crystal; symmetry; functional; result
C17H20Br2O; P21; r²SCAN+rVV10; "mean Bader basin volume (C) 8.9 Å³; mean Bader basin volume (H) 6.7 Å³; mean Bader basin volume (O) 18.8 Å³; mean Bader basin volume (Br) 36.5 Å³"
La2ZnMnO6; C2/m; r²SCAN+U; "mean Bader basin volume (La) 17.4 Å³; mean Bader basin volume (Zn) 7.9 Å³; mean Bader basin volume (Mn) 6.5 Å³; mean Bader basin volume (O) 11.5 Å³"
Ag3TeS3; P21/m; DFT (r2SCAN); "mean Bader basin volume (Ag) 20.6 Å³; mean Bader basin volume (Te) 32.6 Å³; mean Bader basin volume (S) 23.0 Å³"
CsIn5Te8; C2/m; r²SCAN+rVV10; "mean Bader basin volume (Cs) 39.9 Å³; mean Bader basin volume (In) 21.3 Å³; mean Bader basin volume (Te) 42.6 Å³"